DFT results

Task: estimate the r²SCAN+U result for monoclinic strontium indium tungsten oxide (Sr<sub>2</sub>InWO<sub>6</sub>) [No. 14].
Answer: Sr-projected ⟨ω<sub>ph</sub>⟩ 133 cm^-1, In-projected ⟨ω<sub>ph</sub>⟩ 186 cm^-1, W-projected ⟨ω<sub>ph</sub>⟩ 189 cm^-1 and O-projected ⟨ω<sub>ph</sub>⟩ 398 cm^-1

Task: estimate the r²SCAN+rVV10 result for monoclinic Pb<sub>6</sub>SeS<sub>5</sub> [No. 12].
Answer: Pb-projected ⟨ω<sub>ph</sub>⟩ 59 cm^-1, Se-projected ⟨ω<sub>ph</sub>⟩ 113 cm^-1 and S-projected ⟨ω<sub>ph</sub>⟩ 163 cm^-1

Task: estimate the r²SCAN result for orthorhombic ZnInON [No. 29].
Answer: Zn-projected ⟨ω<sub>ph</sub>⟩ 177 cm^-1, In-projected ⟨ω<sub>ph</sub>⟩ 160 cm^-1, O-projected ⟨ω<sub>ph</sub>⟩ 413 cm^-1 and N-projected ⟨ω<sub>ph</sub>⟩ 533 cm^-1

Q: What does r²SCAN give for rhombohedral CsUO<sub>2</sub>(NO<sub>3</sub>)<sub>3</sub> [No. 167]?
A: The Cs-projected ⟨ω<sub>ph</sub>⟩ is 55 cm^-1, the U-projected ⟨ω<sub>ph</sub>⟩ is 135 cm^-1, the N-projected ⟨ω<sub>ph</sub>⟩ is 926 cm^-1 and the O-projected ⟨ω<sub>ph</sub>⟩ is 460 cm^-1.

Task: estimate the r²SCAN result for tetragonal Sr<sub>6</sub>(BP<sub>4</sub>O<sub>16</sub>)(PO<sub>4</sub>) [No. 120].
Answer: Sr-projected ⟨ω<sub>ph</sub>⟩ 131 cm^-1, B-projected ⟨ω<sub>ph</sub>⟩ 878 cm^-1, P-projected ⟨ω<sub>ph</sub>⟩ 642 cm^-1 and O-projected ⟨ω<sub>ph</sub>⟩ 502 cm^-1

Q: What does r²SCAN give for double perovskite Sr<sub>2</sub>NdSbO<sub>6</sub>?
A: The Sr-projected ⟨ω<sub>ph</sub>⟩ is 129 cm^-1, the Nd-projected ⟨ω<sub>ph</sub>⟩ is 153 cm^-1, the Sb-projected ⟨ω<sub>ph</sub>⟩ is 244 cm^-1 and the O-projected ⟨ω<sub>ph</sub>⟩ is 392 cm^-1.

Q: What does r²SCAN+U give for rhombohedral strontium iron rhodium oxide (Sr<sub>3</sub>FeRhO<sub>6</sub>) [No. 167]?
A: The Sr-projected ⟨ω<sub>ph</sub>⟩ is 148 cm^-1, the Fe-projected ⟨ω<sub>ph</sub>⟩ is 232 cm^-1, the Rh-projected ⟨ω<sub>ph</sub>⟩ is 262 cm^-1 and the O-projected ⟨ω<sub>ph</sub>⟩ is 393 cm^-1.

Q: What does r²SCAN give for G-phase Hf<sub>6</sub>Ni<sub>16</sub>Si<sub>7</sub>?
A: The Hf-projected ⟨ω<sub>ph</sub>⟩ is 126 cm^-1, the Ni-projected ⟨ω<sub>ph</sub>⟩ is 210 cm^-1 and the Si-projected ⟨ω<sub>ph</sub>⟩ is 334 cm^-1.

Task: estimate the r²SCAN result for W5Si3-type Cr<sub>5</sub>Si<sub>3</sub>.
Answer: Cr-projected ⟨ω<sub>ph</sub>⟩ 236 cm^-1 and Si-projected ⟨ω<sub>ph</sub>⟩ 343 cm^-1

Q: What does r²SCAN give for monoclinic Mg<sub>2</sub>VO<sub>3</sub>(PO<sub>4</sub>) [No. 8]?
A: The Mg-projected ⟨ω<sub>ph</sub>⟩ is 290 cm^-1, the V-projected ⟨ω<sub>ph</sub>⟩ is 418 cm^-1, the P-projected ⟨ω<sub>ph</sub>⟩ is 639 cm^-1 and the O-projected ⟨ω<sub>ph</sub>⟩ is 490 cm^-1.

Task: estimate the r²SCAN result for orthorhombic manganese arsenide (Mn<sub>3</sub>As) [No. 63].
Answer: Mn-projected ⟨ω<sub>ph</sub>⟩ 161 cm^-1 and As-projected ⟨ω<sub>ph</sub>⟩ 162 cm^-1

Q: What does r²SCAN+U give for monoclinic zirconium titanium molybdenum oxide (ZrTiMoO<sub>6</sub>) [No. 7]?
A: The Zr-projected ⟨ω<sub>ph</sub>⟩ is 201 cm^-1, the Ti-projected ⟨ω<sub>ph</sub>⟩ is 286 cm^-1, the Mo-projected ⟨ω<sub>ph</sub>⟩ is 232 cm^-1 and the O-projected ⟨ω<sub>ph</sub>⟩ is 430 cm^-1.

Task: estimate the r²SCAN result for orthorhombic Sm<sub>2</sub>TiO<sub>5</sub>.
Answer: Sm-projected ⟨ω<sub>ph</sub>⟩ 140 cm^-1, Ti-projected ⟨ω<sub>ph</sub>⟩ 362 cm^-1 and O-projected ⟨ω<sub>ph</sub>⟩ 419 cm^-1

Q: What does r²SCAN give for orthorhombic dysprosium gallium oxide (Dy<sub>3</sub>GaO<sub>6</sub>) [No. 36]?
A: The Dy-projected ⟨ω<sub>ph</sub>⟩ is 144 cm^-1, the Ga-projected ⟨ω<sub>ph</sub>⟩ is 253 cm^-1 and the O-projected ⟨ω<sub>ph</sub>⟩ is 432 cm^-1.

Q: What does r²SCAN+U give for hexagonal strontium cobalt oxide (SrCo<sub>6</sub>O<sub>11</sub>) [No. 194]?
A: The Sr-projected ⟨ω<sub>ph</sub>⟩ is 129 cm^-1, the Co-projected ⟨ω<sub>ph</sub>⟩ is 327 cm^-1 and the O-projected ⟨ω<sub>ph</sub>⟩ is 507 cm^-1.

Q: What does r²SCAN+rVV10 give for orthorhombic AgInTeSe [No. 24]?
A: The Ag-projected ⟨ω<sub>ph</sub>⟩ is 74 cm^-1, the In-projected ⟨ω<sub>ph</sub>⟩ is 118 cm^-1, the Te-projected ⟨ω<sub>ph</sub>⟩ is 111 cm^-1 and the Se-projected ⟨ω<sub>ph</sub>⟩ is 143 cm^-1.

Task: estimate the r²SCAN+rVV10 result for orthorhombic CsSmSiS<sub>4</sub> [No. 19].
Answer: Cs-projected ⟨ω<sub>ph</sub>⟩ 56 cm^-1, Sm-projected ⟨ω<sub>ph</sub>⟩ 105 cm^-1, Si-projected ⟨ω<sub>ph</sub>⟩ 402 cm^-1 and S-projected ⟨ω<sub>ph</sub>⟩ 242 cm^-1

Task: estimate the r²SCAN result for tetragonal nickel palladium germanide (NiPdGe) [No. 129].
Answer: Ni-projected ⟨ω<sub>ph</sub>⟩ 209 cm^-1, Pd-projected ⟨ω<sub>ph</sub>⟩ 117 cm^-1 and Ge-projected ⟨ω<sub>ph</sub>⟩ 193 cm^-1

Q: What does r²SCAN+rVV10 give for orthorhombic SrCaMgAsP [No. 36]?
A: The Sr-projected ⟨ω<sub>ph</sub>⟩ is 108 cm^-1, the Ca-projected ⟨ω<sub>ph</sub>⟩ is 181 cm^-1, the Mg-projected ⟨ω<sub>ph</sub>⟩ is 251 cm^-1, the As-projected ⟨ω<sub>ph</sub>⟩ is 142 cm^-1 and the P-projected ⟨ω<sub>ph</sub>⟩ is 228 cm^-1.

Task: estimate the r²SCAN result for SnNb2O6 [C2/c].
Answer: Sn-projected ⟨ω<sub>ph</sub>⟩ 114 cm^-1, Nb-projected ⟨ω<sub>ph</sub>⟩ 250 cm^-1 and O-projected ⟨ω<sub>ph</sub>⟩ 417 cm^-1

Task: estimate the r²SCAN result for orthorhombic copper zinc rhodium oxide (CuZnRhO<sub>4</sub>) [No. 74].
Answer: arithmetic mean of the phonon frequencies 359 cm^-1, Debye temperature θ<sub>D</sub> from the average phonon frequency 690 K, largest gap in the phonon spectrum 8 cm^-1, zero-point energy (ZPE) 66.8 meV/atom and specific heat c<sub>v</sub> at 298 K 0.452 J/g·K

Task: estimate the r²SCAN+rVV10 result for orthorhombic barium lanthanum copper telluride (BaLaCuTe<sub>3</sub>) [No. 62].
Answer: Ba-projected ⟨ω<sub>ph</sub>⟩ 78 cm^-1, La-projected ⟨ω<sub>ph</sub>⟩ 105 cm^-1, Cu-projected ⟨ω<sub>ph</sub>⟩ 96 cm^-1 and Te-projected ⟨ω<sub>ph</sub>⟩ 99 cm^-1

Q: What does r²SCAN+rVV10 give for cinnabar-type HgO?
A: The Hg-projected ⟨ω<sub>ph</sub>⟩ is 90 cm^-1 and the O-projected ⟨ω<sub>ph</sub>⟩ is 380 cm^-1.

Task: estimate the r²SCAN result for tetragonal calcium platinum nitride (Ca<sub>2</sub>PtN<sub>2</sub>) [No. 139].
Answer: Ca-projected ⟨ω<sub>ph</sub>⟩ 207 cm^-1, Pt-projected ⟨ω<sub>ph</sub>⟩ 111 cm^-1 and N-projected ⟨ω<sub>ph</sub>⟩ 439 cm^-1

Q: What does r²SCAN+rVV10 give for dilithium 4,4'-biphenyldicarboxylate (C<sub>14</sub>H<sub>8</sub>Li<sub>2</sub>O<sub>4</sub>)?
A: The Li-projected ⟨ω<sub>ph</sub>⟩ is 401 cm^-1, the H-projected ⟨ω<sub>ph</sub>⟩ is 1667 cm^-1, the C-projected ⟨ω<sub>ph</sub>⟩ is 881 cm^-1 and the O-projected ⟨ω<sub>ph</sub>⟩ is 499 cm^-1.

Q: What does r²SCAN+rVV10 give for orthorhombic GeAs<sub>2</sub>Te<sub>4</sub> [No. 62]?
A: The Ge-projected ⟨ω<sub>ph</sub>⟩ is 111 cm^-1, the As-projected ⟨ω<sub>ph</sub>⟩ is 125 cm^-1 and the Te-projected ⟨ω<sub>ph</sub>⟩ is 94 cm^-1.

Q: What does r²SCAN+rVV10 give for MgZnSe2 [Pmn21]?
A: The Mg-projected ⟨ω<sub>ph</sub>⟩ is 257 cm^-1, the Zn-projected ⟨ω<sub>ph</sub>⟩ is 144 cm^-1 and the Se-projected ⟨ω<sub>ph</sub>⟩ is 148 cm^-1.

Q: What does r²SCAN give for LiGdCl4 [I41/a]?
A: The Li-projected ⟨ω<sub>ph</sub>⟩ is 296 cm^-1, the Gd-projected ⟨ω<sub>ph</sub>⟩ is 101 cm^-1 and the Cl-projected ⟨ω<sub>ph</sub>⟩ is 165 cm^-1.

Q: What does r²SCAN give for monoclinic copper aluminum oxide (CuAl<sub>2</sub>O<sub>4</sub>) [No. 8]?
A: The arithmetic mean of the phonon frequencies is 429 cm^-1, the Debye temperature θ<sub>D</sub> from the average phonon frequency is 823 K, the largest gap in the phonon spectrum is 7 cm^-1, the zero-point energy (ZPE) is 79.8 meV/atom and the specific heat c<sub>v</sub> at 298 K is 0.670 J/g·K.

Task: estimate the r²SCAN+rVV10 result for LaI3 [Cmcm].
Answer: La-projected ⟨ω<sub>ph</sub>⟩ 100 cm^-1 and I-projected ⟨ω<sub>ph</sub>⟩ 81 cm^-1

Task: estimate the r²SCAN+rVV10 result for tetragonal AgInGeSe<sub>4</sub> [No. 82].
Answer: Ag-projected ⟨ω<sub>ph</sub>⟩ 76 cm^-1, In-projected ⟨ω<sub>ph</sub>⟩ 121 cm^-1, Ge-projected ⟨ω<sub>ph</sub>⟩ 201 cm^-1 and Se-projected ⟨ω<sub>ph</sub>⟩ 147 cm^-1

Q: What does r²SCAN give for monoclinic calcium copper rhodium oxide (Ca<sub>2</sub>CuRh<sub>3</sub>O<sub>8</sub>) [No. 8]?
A: The arithmetic mean of the phonon frequencies is 356 cm^-1, the Debye temperature θ<sub>D</sub> from the average phonon frequency is 683 K, the largest gap in the phonon spectrum is 14 cm^-1, the zero-point energy (ZPE) is 66.2 meV/atom and the specific heat c<sub>v</sub> at 298 K is 0.462 J/g·K.